DFT results

According to r2SCAN, Pr2MoC2 (praseodymium molybdenum carbide) (P4_2/mnm) has a volume of the unit cell of 359.8 Å³ and a number of atoms in the cell of 20.
At the LDA level, intermetallic AgCuAl4 (P4/mmm) shows a volume of the unit cell of 99.11 Å³ and a number of atoms in the cell of 6.
According to OFR2, LaPt4Ga6 (P-6m2) has a volume of the unit cell of 186.9 Å³ and a number of atoms in the cell of 11.
At the HSE06 level, Hf3ZrTi4As4 (Amm2) shows a volume of the unit cell of 414.1 Å³, a number of formula units Z of 2 and a volume per atom of 17.25 Å³.